Calculated properties

When Zn3CdS2Se2 (space group R-3m) is calculated with r2SCAN, the near-Fermi-level density of states (DOS, window half-width ≈ 0.2 eV) is 0.143 states/eV per atom.
When europium at the calcium position (EuCa) in rhombohedral CaAl2O(BO3)2 (space group R-3c) is calculated with HSE06, the (+/0) thermodynamic transition level above the valence band edge is 2.80 eV and the donor ionization energy (+/0) is 3.78 eV.
When monoclinic Ca2Ge2TeSe3 (space group Pm) is calculated with HSE06 (remark: doubtful: it includes the strain energy of another functional's geometry), the E_mix (ref. CaGeTe2 and CaGeSe2, both R-3m) is 13.07 meV per atom.
When trigonal InGa2AsSb2 (space group P3m1) is calculated with MACE-MPA-0 (machine-learned potential), the wavenumber of the lowest-lying optical phonon at the Brillouin zone centre (negative if imaginary) is 37.64 cm-1.
When SnPt2Se6 (space group P-31m) is calculated with LDA+SOC, the calculated Eg is 0.5 eV.
When Sc3Se4 (space group Cmmm) is calculated with r2SCAN, the reflectivity at 450 nm is 32 %, the reflectivity at 550 nm is 28 %, the reflectivity at 633 nm is 21 % and the reflectivity at 650 nm is 19 %.
We ran r2SCAN on rhombohedral TlBa7(BO3)6 (space group R-3) and found that its partial DOS of Tl 6s states at EF per eV and Tl atom is 0.003, its partial DOS of Tl 6p states at EF per eV and Tl atom is 0.012, its partial DOS of Ba 5d states at EF per eV and Ba atom is 0.042, its partial DOS of B 2p states at EF per eV and B atom is 0.003 and its partial DOS of O 2p states at EF per eV and O atom is 0.61.
We ran r2SCAN on monoclinic MgHf4S8 (space group C2/m) and found that its real relative permittivity (n² − k²) at 633 nm is 5.3 and its Im(ε) at 633 nm is 0.29.
When cubic Sc6In2C (space group Fm-3m) is calculated with r2SCAN, the L* is 73, the CIELAB a* is 7, the CIE b* is 2 and the C*ab is 7.
When BaZn3 (space group P63/mmc) is calculated with r2SCAN, the zz component of the Ba electric-field-gradient tensor in its principal axis system is 9.55 ×10²¹ V/m², the η of the EFG at Ba is 0.00, the abs(CQ) for Ba is 54.5 MHz, the maximum barium nuclear quadrupole resonance (NQR) frequency is 27.2 MHz, the zz component of the Zn electric-field-gradient tensor in its principal axis system is -1.71 ×10²¹ V/m² and the η of the EFG at Zn is 0.44.
When monoclinic Ag2BiGeO5 (space group P2_1/c) is calculated with r²SCAN+rVV10, the formation energy from the elements is -1.0 eV per atom.
When monoclinic NaEr(SO4)2 (space group P2_1/m) is calculated with r2SCAN (remark: 4f levels left out), the calculated Eg is 6.5 eV.
We ran optB88-vdW on orthorhombic TaMoPd2 (space group Cmmm) and found that its near-Fermi-level density of states (DOS, window half-width ≈ 0.2 eV) is 0.702 states/eV per atom and its avg. Fermi velocity vF is 4.155 10⁵ m/s.
When tetragonal BaPdAgSb2 (space group P4/nmm) is calculated with r²SCAN+rVV10, the real relative permittivity (n² − k²) at 633 nm is -1.8 and the Im(ε) at 633 nm is 6.1.
We ran r²SCAN+rVV10 and r²SCAN on monoclinic TlNb2PS10 (space group Pc) (remark: signs depend on the cell's orientation) and found that its piezoelectric polarisation per unit strain, e31 is 0.18 C/m², its piezoelectric polarisation per unit strain, e32 is 0.01 C/m², its piezoelectric polarisation per unit strain, e33 is 0.27 C/m² and its piezoelectric polarisation per unit strain, e35 is -0.03 C/m².
We ran r2SCAN on tetragonal Sr(AsF6)2 (space group I-42d) and found that its strongest infrared line wavenumber is 621 cm-1, its integrated intensity of the strongest infrared absorption band is 863 km/mol, its total IR intensity is 2903 km/mol and its max. polar LO freq. is 765 cm-1.